ordered PbS0.75Te0.25 (Amm2, no. 38) by DFT-HSE06 → calculated max. energy gap near EF 0.853 eV, calculated ε(lowest unoccupied) − ε(highest occupied) 0.853 eV
Lu in contact with ZnTe(001) by DFT-r2SCAN → interface energy -1.73 J/m2
MgAu2Zn2Ga2 (C2/m, no. 12) by DFT-r2SCAN → interband part of Im ε(ω) at a photon energy of 3 eV 12, interband part of Im ε(ω) at a photon energy of 5 eV 3.5
YbCoB5O10 (P21/c) by DFT-HSE06 → calculated bandgap 3.46 eV